DFT results

HSE06 hybrid DFT gives GaSrSiH (space group P3̄m1, #164) a calculated minimum direct energy gap of 0.90 eV.
revTPSS predicts that wurtzite AlN (at 8 GPa) has a wavenumber of the lowest-lying optical phonon at the Brillouin zone centre (negative if imaginary) of 234.2 cm^-1.
r2SCAN meta-GGA predicts that cubic perovskite HfPbO₃ has an electron band mass of 0.30 m₀.
HSE06 hybrid DFT gives Na2PbSe2 (space group P-3m1) a calculated minimum direct energy gap of 2.26 eV.
DFT (PBEsol) gives Nb₂Ti (space group P3̄m1, #164) a ρ0λ averaged over transport directions of 7.121 10⁻¹⁶ Ω m², a basal-plane resistivity scaling figure of merit (ρ0λ) of 7.896 10⁻¹⁶ Ω m², a c-axis resistivity–mean free path product of 5.953 10⁻¹⁶ Ω m², a Voigt-Reuss-Hill Poisson ratio ν_VRH of 0.386, a vL (polycrystal) of 5.296 km s⁻¹ and a transverse sound velocity vt of the polycrystalline aggregate of 2.286 km s⁻¹.
r2SCAN meta-GGA gives Al₂Ir₃Mg₂ (space group I4/mmm, #139) a r2SCAN resistivity of a square wire of width 8 nm at 300 K of 16.6 μΩ cm.
rSCAN gives antifluorite Rb₂S (+2.25% uniaxial strain along [001]) an electron band mass of 0.35 m₀.
Measurements on NiTe (P63/mmc) find a formation enthalpy of -39 kJ/mol (298 K). r²SCAN+rVV10 predicts that NiTe (space group R3̄m, #166) has a heat of formation of -0.18 eV/atom.
r2SCAN meta-GGA gives MgCN2 (space group R-3m) a calculated Eg of 4.25 eV.
DFT (PBEsol) gives B1 LaTe (remark: without LO-TO splitting) a top zone-centre optical mode of 156 cm^-1.
r2SCAN meta-GGA gives SnRu₂Mg (space group Fm3̄m, #225) a volumetric mass density of 9.22 g/cc, a ΔE vs. competing phases of 41 meV atom⁻¹, an atomization energy per atom of 4.51 eV/atom and a DOS at EF of 0.84 per eV per atom.
r²SCAN+rVV10 predicts that SnMgNa₂Te₄ (space group I4̄, #82) has a calculated Eg of 1.49 eV.